Computed values

- Y3Ga11 (space group Immm): r²SCAN unit cell volume 529.8 Å³, number of atoms in the cell 28
- orthorhombic AgCu6Ge (space group Amm2): r²SCAN volume of the conventional unit cell (Z = 2) 202.6 Å³
- trigonal BaC3F (space group P-3m1): r²SCAN unit cell volume 143.7 Å³, number of formula units Z 2
- H2GaCl5 (space group P1): r2SCAN+D3(BJ) conventional cell volume 184.9 Å³, number of formula units Z 1
- double perovskite Ba2MnWO6: r2SCAN+U volume of the unit cell 556.0 Å³, number of atoms in the cell 40
- ScAuZn (space group Immm): r²SCAN unit-cell volume 213.5 Å³, number of formula units Z 4, volume per atom 17.79 Å³
- Al3P2As (space group Imm2): GGA-PBEsol cell volume (Z = 2) 254.9 Å³
- C20H12N4S4 (space group C2/c): rVV10 (remark: doubtful: the cell isn't fully relaxed) unit-cell volume 1742 Å³, number of formula units Z 4
- tetragonal MgCd2ZnPo4 (space group I-42m): r2SCAN+rVV10 unit cell volume 570.1 Å³, number of formula units Z 2
- Pb2Sn4ZnCdTe8 (space group Fmmm): GGA-PBEsol volume of the conventional unit cell 1923 Å³, number of atoms in the cell 64
- tetragonal CuGa2AsTe2 (space group I-4m2): r²SCAN volume of the conventional unit cell (Z = 2) 308.8 Å³
- rhombohedral Y2In2S (space group R-3m): vdW-DF2 unit cell volume (hexagonal axes) 432.1 Å³, number of atoms in the cell 15
- trigonal RuIr (space group P-3m1): GGA-PBEsol unit-cell volume (4 atoms) 54.86 Å³
- orthorhombic ErBiW2O9 (space group Pnma): GGA-PBEsol volume of the conventional unit cell 699.9 Å³, number of formula units Z 4
- orthorhombic Pb4Bi2PN (space group Amm2): r²SCAN unit cell volume 435.0 Å³, number of formula units Z 2
- rhombohedral ordered Mg0.4Cd0.2Zn0.4S (space group R3m): PET-OMat-S (machine-learned potential) volume of the unit cell (hexagonal axes, 30 atoms) 675.2 Å³
- tetragonal CaNb2Ir2 (space group I4/mmm): HSE conventional cell volume 203.8 Å³, number of atoms in the cell 10
- hexagonal WSi2 (space group P6222): MACE-MPA-0 (machine-learned potential) unit-cell volume (Z = 3) 120.6 Å³
- tetragonal SrAc2S4 (space group I-42d): r2SCAN+rVV10 volume of the unit cell (28 atoms) 726.9 Å³, volume per atom 25.96 Å³
- orthorhombic CuGaSnSe4 (space group Imma): r²SCAN unit-cell volume 634.5 Å³, number of formula units Z 4
- tetragonal Cs2SnGe (space group I-4c2): r²SCAN unit cell volume 2772 Å³, number of formula units Z 16
- trigonal InAlP2 (space group P3m1): GGA-PBE volume of the unit cell 93.96 Å³, number of formula units Z 1
- Na3MgH5 (space group P4/mbm): r²SCAN cell volume 227.9 Å³, number of formula units Z 2
- cubic CrZn (space group Pm-3m): GGA-PBE unit cell volume (Z = 1) 28.60 Å³
- C2H7NS (space group Cc): r2SCAN+rVV10 cell volume 410.1 Å³, number of formula units Z 4
- triclinic Rb3Cr4F12 (space group P1): r2SCAN+U unit cell volume 282.1 Å³, number of formula units Z 1
- InGaS2 (space group I222): SevenNet-l3i5 (machine-learned potential) cell volume V 382.5 Å³, number of formula units Z 4
- Remeika phase La3Ir4Sn13: r²SCAN unit cell volume (Z = 2) 946.4 Å³
- trigonal LiTlGeF6 (space group P312): PET-OMat-S (machine-learned potential) unit-cell volume 146.6 Å³, number of formula units Z 1, volume per atom 16.29 Å³
- trigonal ScAuS2 (space group P3m1): AM05 conventional cell volume (4 atoms) 79.97 Å³
- tetragonal TiMoAu (space group P4/nmm): GGA-PBEsol unit cell volume (6 atoms) 95.26 Å³, volume per atom 15.88 Å³
- tetragonal HfCrN2 (space group P4/mmm): RPBE volume of the unit cell 43.80 Å³, number of atoms in the cell 4